Simulation summary

HSE06 with spin–orbit coupling predicts that electrons in BaLaCuSe2S in Cmcm has a highest power factor over relaxation time (300 K) of 3.3 ×10¹⁰ W/(m K² s), a highest power factor over relaxation time (600 K) of 9.0 ×10¹⁰ W/(m K² s) and a highest power factor over relaxation time (900 K) of 16 ×10¹⁰ W/(m K² s).